Bi4 Nb5 (I4/m) by DFT (r2SCAN) → real dielectric function ε1(633 nm) 3.2, imaginary relative permittivity (2nk) at 633 nm 21
Rh2GeSb (Pmc21) by DFT (r2SCAN) → real dielectric function ε1(633 nm) 14, imaginary relative permittivity (2nk) at 633 nm 23
B1 Ga1 Nb4 (P4/mcc) by DFT (r2SCAN) → real dielectric function ε1(633 nm) 1.9, imaginary relative permittivity (2nk) at 633 nm 30
Co1 Ir3 Si4 Y2 (P-4m2) by DFT (r2SCAN) → real dielectric function ε1(633 nm) -3.6, imaginary relative permittivity (2nk) at 633 nm 17
Al2 Au5 Zn2 (C2/m) by DFT (r2SCAN) → real dielectric function ε1(633 nm) -16, imaginary relative permittivity (2nk) at 633 nm 19
Rh3 Y3 Zn1 (Cmcm) by DFT (r2SCAN) → real dielectric function ε1(633 nm) -1.1, imaginary relative permittivity (2nk) at 633 nm 20
Ca2RhAl (R3m) by r2SCAN+rVV10 → real dielectric function ε1(633 nm) -4.9, imaginary relative permittivity (2nk) at 633 nm 8.5
CaPt2Au3 (P6/mmm) by DFT (r2SCAN) → real dielectric function ε1(633 nm) -4.6, imaginary relative permittivity (2nk) at 633 nm 15
P1 Ti2 (P-62m) by DFT (r2SCAN) → real dielectric function ε1(633 nm) -8.1, imaginary relative permittivity (2nk) at 633 nm 23
A-site-ordered perovskite HoCu3Mn4O12 by r2SCAN+U → real dielectric function ε1(633 nm) 6.7, imaginary relative permittivity (2nk) at 633 nm 4.1
Ca1 P3 Rh4 (P4/mmm) by DFT (r2SCAN) → real dielectric function ε1(633 nm) 2.4, imaginary relative permittivity (2nk) at 633 nm 20
Al1 Co1 Pt1 Sc1 (F-43m) by DFT (r2SCAN) → real dielectric function ε1(633 nm) 3.0, imaginary relative permittivity (2nk) at 633 nm 17
Ga1 Hf2 Te1 (Cmcm) by r2SCAN+rVV10 → real dielectric function ε1(633 nm) 3.4, imaginary relative permittivity (2nk) at 633 nm 12
Au1 Sr1 (Cmcm) by DFT (r2SCAN) → real dielectric function ε1(633 nm) -4.8, imaginary relative permittivity (2nk) at 633 nm 6.1
Cu1 Ge4 Rh3 Y2 (P-4m2) by DFT (r2SCAN) → real dielectric function ε1(633 nm) -5.3, imaginary relative permittivity (2nk) at 633 nm 9.6
Ag4 Mg5 Sr2 (Immm) by DFT (r2SCAN) → real dielectric function ε1(633 nm) -16, imaginary relative permittivity (2nk) at 633 nm 8.9
Co4 Fe3 (R-3m) by DFT (r2SCAN) → real dielectric function ε1(633 nm) 0.68, imaginary relative permittivity (2nk) at 633 nm 15
In5 Ni2 Y1 (Immm) by DFT (r2SCAN) → real dielectric function ε1(633 nm) -2.1, imaginary relative permittivity (2nk) at 633 nm 26
Ba2 Pt4 Sn3 Y1 (P-4m2) by DFT (r2SCAN) → real dielectric function ε1(633 nm) -5.6, imaginary relative permittivity (2nk) at 633 nm 11
Ga4 La3 Zn7 (C2/m) by DFT (r2SCAN) → real dielectric function ε1(633 nm) -5.0, imaginary relative permittivity (2nk) at 633 nm 29
Bi4 La1 Pd4 (I4/m) by r2SCAN+rVV10 → real dielectric function ε1(633 nm) -0.39, imaginary relative permittivity (2nk) at 633 nm 17
ScIrPtAl (F-43m) by DFT (r2SCAN) → real dielectric function ε1(633 nm) -4.8, imaginary relative permittivity (2nk) at 633 nm 13
In4 Mg7 Sn1 (P-3m1) by DFT (r2SCAN) → real dielectric function ε1(633 nm) -28, imaginary relative permittivity (2nk) at 633 nm 18
Ag2 Ca1 In1 S4 (I-42m) by DFT (r2SCAN) → real dielectric function ε1(633 nm) 5.1, imaginary relative permittivity (2nk) at 633 nm 1.4
Rh1 Sc2 (Fd-3m) by DFT (r2SCAN) → real dielectric function ε1(633 nm) 7.3, imaginary relative permittivity (2nk) at 633 nm 22
Ge1 Ta1 V1 (Pnma) by DFT (r2SCAN) → real dielectric function ε1(633 nm) 1.8, imaginary relative permittivity (2nk) at 633 nm 20
Au1 Hf4 Rh1 (P4/mmm) by DFT (r2SCAN) → real dielectric function ε1(633 nm) 2.3, imaginary relative permittivity (2nk) at 633 nm 22
Al3 Au3 Ca1 (P21/m) by DFT (r2SCAN) → real dielectric function ε1(633 nm) -12, imaginary relative permittivity (2nk) at 633 nm 15
As4 Ru6 Y1 (P-6m2) by DFT (r2SCAN) → real dielectric function ε1(633 nm) 5.8, imaginary relative permittivity (2nk) at 633 nm 21
C2 La1 Rh1 (Amm2) by DFT (r2SCAN) → real dielectric function ε1(633 nm) 13, imaginary relative permittivity (2nk) at 633 nm 15
Ga3 Ni2 Rh1 (P4/mmm) by DFT (r2SCAN) → real dielectric function ε1(633 nm) -0.44, imaginary relative permittivity (2nk) at 633 nm 12
IrCuAg (P4/nmm) by DFT (r2SCAN) → real dielectric function ε1(633 nm) -16, imaginary relative permittivity (2nk) at 633 nm 27